Simulation summary

| crystal | symmetry | method | remark | result |
|---|---|---|---|---|
| Rh$_{5}$Sc$_{3}$Pr$_{4}$O$_{18}$ | P2$_{1}$ | r²SCAN | 4f moments left out | total magnetization 0.00 μB per formula unit |
| Ga$_{3}$IrSc$_{6}$ | P2$_{1}$/m | r²SCAN | - | net moment per formula unit 0.00 μB |
| CaCN$_{2}$ | R$\bar{3}$m | r²SCAN | - | magnetic moment per formula unit 0.00 μB |
| Co$_{3}$Mo | I4/mmm | r²SCAN | another spin order may be lower | total spin moment 2.20 μB per formula unit |
| LaPb$_{2}$F$_{7}$ | I4/mmm | r2SCAN+rVV10 | - | total spin moment 0.00 μB/formula unit |
| Pt$_{2}$U | Cmcm | r²SCAN | other calculations of this phase find no net moment | total magnetic moment 1.92 μB/formula unit |
| AgBa$_{2}$C | C2/m | r²SCAN | - | total spin moment 0.00 μB/formula unit |
| V$_{2}$Se$_{3}$Te | R3m | MN15-L | another spin order may be lower | total magnetic moment 2.09 μB per formula unit |